Computed values

With LDA, we obtain for PbGe₃C₂ (No. 156) (-0.75% (11-20) biaxial strain) a calculated band gap of 0.00 eV.

Calculations on V5Ru3 (Cmmm) with r²SCAN (remark: metallic, and in good metals electrons carry most of the heat) yield a bulk over shear modulus of 2.07, a longitudinal sound speed of 6.68 km/s, a transverse sound speed of 3.62 km/s, a mean sound speed of 4.04 km/s, a Debye temperature of 509 K and a minimum lattice thermal conductivity of 1.4 W/(m K).

With r²SCAN, we obtain for LiAlPO₄F (No. 2) an electron density of states mass of 0.53 m_e, an effective density of conduction states at 300 K of 9.6e+18 per cm³, a distance to the next conduction band of 2.59 eV, a hole mass of 5.0 m_e, a hole density of states mass of 7.2 m_e and an effective density of valence states at 300 K of 4.8e+20 per cm³.

Calculations on Ta₆CN₂ (No. 149) with PET-OMAD-S (machine-learned potential) yield a lowest optical phonon at the zone centre (negative if imaginary) of 104.5 cm⁻¹.

With r2SCAN+rVV10, we obtain for GaBa₂N (No. 62) a nearest neighbours (Ga–N) of 1.89 Å and a nearest neighbours (Ba–N) of 2.75 Å.

Calculations on Ru₆Bi₄O₁₉ (No. 1) with r2SCAN shifted to the HSE06 gap yield a refractive index at long wavelengths of 4.02, an electronic permittivity of 16.2, a refractive index at 589 nm of 2.68, a birefringence at long wavelengths of 0.330, a birefringence at 589 nm of 0.194 and an onset of direct absorption at 1 per μm of 0.92 eV.

Calculations on CuMnVS4 (Imma) with HSE yield a calculated gap of one spin of 1.25 eV.

With r²SCAN, we obtain for AlB₃P₃As (No. 8) a hole mass (harmonic mean over directions) of 0.338 m_e.

With r2SCAN shifted to the HSE06 gap + spin-orbit coupling, we obtain for Ti₆Bi₇LaO₂₄ (No. 1) a refractive index at 589 nm (at 41° from c) of 2.44, a refractive index at 589 nm (at 31° from b) of 2.46 and a refractive index at 589 nm (at 5° from a) of 2.51.

Calculations on Be₄ReW₂B₄ (No. 139) with r²SCAN yield a volume of 8.8 Å³/atom.

With r2SCAN+rVV10, we obtain for GaZnAsS (No. 160) a formation energy of -0.67 eV/atom.

With r²SCAN, we obtain for PbSiP₂ (No. 122) (remark: doubtful: the gap is so narrow that the bands may be crossed or inverted) a calculated band gap of 0.08 eV.

Calculations on an arsenic-on-tantalum substitution in orthorhombic tantalum(V) nitride (frac. coords [0, 0.13, 0.56], Wyckoff symbol 8f) with DD-RSH-CAM yield a transition level above valence band (+4/+3) of 0.80 eV and a transition level below conduction band (+4/+3) of 1.55 eV.

With r2SCAN+rVV10, we obtain for Cu₂LaSb₂O₄Te₂ (No. 139) a mean Bader basin volume (La) of 17.3 Å³, a mean Bader basin volume (Cu) of 13.7 Å³, a mean Bader basin volume (Sb) of 19.2 Å³, a mean Bader basin volume (O) of 13.3 Å³ and a mean Bader basin volume (Te) of 31.2 Å³.

With PBEsol+U, we obtain for Cu₃CaO₄ (No. 223) a static dielectric constant of 14.5.

Calculations on Ti(10-11) [P6₃/mmc] on CaSnO₃(010) [Pnma] with r2SCAN+rVV10 with HSE06 band edges (remark: this method failed a lab check: a barrier's change between two metals on one substrate) yield an electron barrier of 0.260 eV and a hole barrier of 3.95 eV.